Simulation summary

According to r²SCAN+rVV10, MgHgSe2 (Cm) (T = 300 K) has a median free path (heat carriers) of 7.3 nm, a median speed (heat carriers) of 1.6 km/s and a median lifetime (heat carriers) of 4.4 ps. According to r²SCAN, BaLa2PtO5 (P4/mbm) (T = 300 K) has a median free path (heat carriers) of 7.8 nm, a median speed (heat carriers) of 2.2 km/s and a median lifetime (heat carriers) of 4.5 ps. At the r²SCAN+U level, ZnMnFe4O8 (F-43m) (T = 300 K) shows a median free path (heat carriers) of 140 nm, a median speed (heat carriers) of 3.5 km/s and a median lifetime (heat carriers) of 34 ps. According to r²SCAN+U, Na3CrCl6 (P-31c) (T = 300 K) has a median free path (heat carriers) of 15 nm, a median speed (heat carriers) of 1.8 km/s and a median lifetime (heat carriers) of 6.8 ps. According to r²SCAN+rVV10, MgGa2Te4 (P-42m) (at 600 K) has a median free path (heat carriers) of 26 nm, a median speed (heat carriers) of 1.6 km/s and a median lifetime (heat carriers) of 15 ps. According to r²SCAN+U, La2CuFeO6 (R-3) (T = 300 K) has a median free path (heat carriers) of 2.3 nm, a median speed (heat carriers) of 2.5 km/s and a median lifetime (heat carriers) of 1.1 ps. According to r²SCAN, CsV3O6(SeO3)2 (P63) (T = 300 K) has a median free path (heat carriers) of 23 nm, a median speed (heat carriers) of 1.8 km/s and a median lifetime (heat carriers) of 11 ps. At the r²SCAN+U level, NaDyNiWO6 (P21) (at 600 K) shows a median free path (heat carriers) of 24 nm, a median speed (heat carriers) of 2.8 km/s and a median lifetime (heat carriers) of 7.6 ps. According to r²SCAN+rVV10, In7Te10 (R32) (T = 600 K) has a median free path (heat carriers) of 42 nm, a median speed (heat carriers) of 1.4 km/s and a median lifetime (heat carriers) of 23 ps. At the r²SCAN level, Yb2Sn2O7 (ytterbium stannate) (Fd-3m) (T = 600 K) shows a median free path (heat carriers) of 38 nm, a median speed (heat carriers) of 3.1 km/s and a median lifetime (heat carriers) of 7.5 ps. At the r²SCAN level, ZnSnF6 (zinc hexafluorostannate) (R-3) (T = 600 K) shows a median free path (heat carriers) of 6.5 nm, a median speed (heat carriers) of 2.7 km/s and a median lifetime (heat carriers) of 2.4 ps. According to r²SCAN, MgCr2S4 (magnesium thiochromite) (Fd-3m) (T = 300 K) has a median free path (heat carriers) of 140 nm, a median speed (heat carriers) of 3.4 km/s and a median lifetime (heat carriers) of 35 ps. According to r²SCAN, Ag2Zn(CO3)2 (R-3) (T = 300 K) has a median free path (heat carriers) of 5.0 nm, a median speed (heat carriers) of 2.0 km/s and a median lifetime (heat carriers) of 2.4 ps. At the r²SCAN level, Rb3CuO2 (P21/c) (at 300 K) shows a median free path (heat carriers) of 12 nm, a median speed (heat carriers) of 1.6 km/s and a median lifetime (heat carriers) of 6.1 ps. According to r²SCAN, CdZn2S3 (Cc) (at 300 K) has a median free path (heat carriers) of 240 nm, a median speed (heat carriers) of 2.5 km/s and a median lifetime (heat carriers) of 86 ps. At the r²SCAN+rVV10 level, orthorhombic SiAs2 (Pbam) (at 300 K) shows a median free path (heat carriers) of 87 nm, a median speed (heat carriers) of 2.1 km/s and a median lifetime (heat carriers) of 35 ps. According to r²SCAN, stannite Cu2ZnGeS4 (I-42m) (at 300 K) has a median free path (heat carriers) of 170 nm, a median speed (heat carriers) of 2.8 km/s and a median lifetime (heat carriers) of 60 ps. At the r²SCAN level, MgP (P42/mnm) (at 300 K) shows a median free path (heat carriers) of 74 nm, a median speed (heat carriers) of 3.5 km/s and a median lifetime (heat carriers) of 19 ps. According to r²SCAN, LaOSe (Cmce) (T = 600 K) has a median free path (heat carriers) of 3.3 nm, a median speed (heat carriers) of 2.4 km/s and a median lifetime (heat carriers) of 1.3 ps. According to r²SCAN, Ag3NSeO3 (R3c) (T = 300 K) has a median free path (heat carriers) of 3.6 nm, a median speed (heat carriers) of 1.4 km/s and a median lifetime (heat carriers) of 3.2 ps. At the r²SCAN+rVV10 level, MnPtSe4 (C2/m) (at 600 K) shows a median free path (heat carriers) of 26 nm, a median speed (heat carriers) of 2.1 km/s and a median lifetime (heat carriers) of 11 ps. At the r²SCAN level, Mo2Ga2C (P63/mmc) (T = 300 K) shows a median free path (heat carriers) of 24 nm, a median speed (heat carriers) of 2.6 km/s and a median lifetime (heat carriers) of 11 ps. At the r²SCAN level, Al5C3N (P63mc) (at 600 K) shows a median free path (heat carriers) of 13 nm, a median speed (heat carriers) of 5.0 km/s and a median lifetime (heat carriers) of 3.0 ps. According to r²SCAN+rVV10, Cs3LaY2S6 (C2/m) (T = 600 K) has a median free path (heat carriers) of 13 nm, a median speed (heat carriers) of 2.2 km/s and a median lifetime (heat carriers) of 6.0 ps.